Calculated properties

r²SCAN+U+rVV10 predicts that RbMnInCl4 (P21/m) has an E_f of -1.6 eV/atom. GGA-PBEsol gives ordered Ba0.5Sr0.5AuSH (P4mm) an E_f of -0.7 eV/atom. vdW-DF3-opt1 predicts that Cu3PS4 (P-43m) has an E_f of -0.3 eV/atom. MACE-MPA-0 (machine-learned potential) gives ordered GaO3Br0.5Cl0.5 (R3m) (remark: doubtful: it relaxed to a cell whose proportions differ from the given one's by over 8%) an E_f of -0.3 eV/atom. r²SCAN gives La8RuIr2Pd (P2/m) an E_f of -0.5 eV/atom. r²SCAN+rVV10 predicts that C30H24F6N8O8S2Zn (P-1) has an E_f of -0.4 eV/atom. r²SCAN+U gives TlCeW2O8 (C2/c) an E_f of -2.5 eV/atom. mBEEF predicts that Ti2NbCu6 (P6/mmm) has an E_f of -0.1 eV/atom. r²SCAN+U predicts that InGaNpCl6 (P42nm) has an E_f of -1.5 eV/atom. r²SCAN gives LaRuC2 (P41) an E_f of -0.3 eV/atom. r²SCAN gives Na3WO4Cl (P4/nmm) an E_f of -2.3 eV/atom. r²SCAN predicts that Mn5Co6Si (Immm) has an E_f of -0.2 eV/atom. rMS-RPBEl predicts that Ag7AuSn2Sb2 (Fmm2) (remark: doubtful: it includes the strain energy of another functional's geometry) has an E_f of 0.0 eV/atom. r²SCAN gives Ni3SiS4 (C2) an E_f of -0.5 eV/atom. r²SCAN+rVV10 gives Na2Au2UTe4 (C2/m) an E_f of -0.7 eV/atom. r²SCAN predicts that LaScZn2 (Fm-3m) has an E_f of -0.3 eV/atom.